| compound | symmetry | theory | formation energy per atom [eV atom⁻¹] |
|---|---|---|---|
| Li2RbPSe2S2 | Fmm2 | PBEsol | -0.90 |